Task: estimate the r2SCAN+D4 result for MgCs₂BrClI₂ (Immm, #71) (remark: doubtful).
Answer: hole effective mass m_h* harmonically averaged over directions 1.219 m_0